We ran r2SCAN on amorphous SiO2/HfO2 with an oxide layer of 50% Ga and 50% Lu (remark: a learned potential made the glass) and found that its change in threshold voltage is 0.022 V, its extra thickness is 2.28 angstrom and its ΔE per cation vs. crystalline oxide is 0.212 eV.
We ran r2SCAN on amorphous SiO₂/largely crystalline HfO₂ with a layer of Ba-Sr oxide containing 50% Ba and 50% Sr (remark: a learned potential made the glass) and found that its change in threshold voltage is -1.174 V, its extra thickness is 2.810 angstrom and its ΔE per cation vs. crystalline oxide is -1.276 eV.